Calculated properties

| compound | symmetry | functional | remark | result |
|---|---|---|---|---|
| U3SiN | Pm-3m | DFT (r2SCAN) | - | unit cell volume (Z = 1) 99.20 Å³ |
| rhombohedral Mg2GeO4 | R-3 | DFT-PBEsol | - | unit cell volume (hexagonal axes, 126 atoms) 1692 Å³ |
| orthorhombic MnPtSi | Pnma | DFT-PBE | - | unit cell volume (12 atoms) 170.9 Å³; volume per atom 14.24 Å³ |
| tausonite (SrTiO3) | - | SOGGA | - | unit cell volume 58.83 Å³; number of formula units Z 1 |
| TaCuAl2 | I4/mmm | DFT-PBEsol | - | unit cell volume (Z = 2) 121.1 Å³ |
| rhombohedral BaSn2N2 | R-3m | r2SCAN+D3(BJ) | - | unit cell volume (hexagonal axes, Z = 3) 292.2 Å³ |
| tetragonal Nb2Fe | I4/mmm | SevenNet-0 (machine-learned potential) | doubtful: it relaxed to a cell whose proportions differ from the given one's by over 8% | unit cell volume 94.20 Å³; number of formula units Z 2 |
| tetragonal ScTiCN | P4/mmm | DFT (r2SCAN) | - | unit cell volume 43.04 Å³; number of atoms in the cell 4; volume per atom 10.76 Å³ |
| tetragonal B2PN | P-4m2 | MACE-MPA-0 (machine-learned potential) | doubtful: it relaxed to a cell whose proportions differ from the given one's by over 8% | unit cell volume (Z = 1) 35.25 Å³ |
| monoclinic ZrSe2 | P2_1/c | rVV10 | - | unit cell volume (Z = 4) 292.1 Å³ |
| SnS | Pnma | DFT-PBEsol | - | unit cell volume 187.8 Å³; number of formula units Z 4 |
| K3Ir4P4 | I4/mmm | r2SCAN+rVV10 | - | unit cell volume (Z = 2) 518.1 Å³ |
| hexagonal BaNbS3 | P6_3/mmc | DFT (r2SCAN) | - | unit cell volume 236.7 Å³; number of atoms in the cell 10 |
| Hg3STe2 | P3m1 | Stillinger-Weber (force field) | - | unit cell volume 366.2 Å³; number of atoms in the cell 12 |
| trigonal BaGaSnH | P3m1 | hybrid DFT (HSE06) | - | unit cell volume (Z = 1) 96.64 Å³; volume per atom 24.16 Å³ |
| Rb2K2Sr3CaAs4 | Fmm2 | DFT-PBEsol | - | unit cell volume (48 atoms) 1768 Å³ |